Simulation summary

Task: estimate the r²SCAN+rVV10 result for Ba2 Ca2 O1 P2 (space group I4/mmm).
Answer: unit-cell volume (14 atoms) 355.9 Å³

Task: estimate the r²SCAN+rVV10 result for Al2 Cl1 F1 O2 (space group P2_1/m).
Answer: unit-cell volume 156.6 Å³ and number of atoms in the cell 12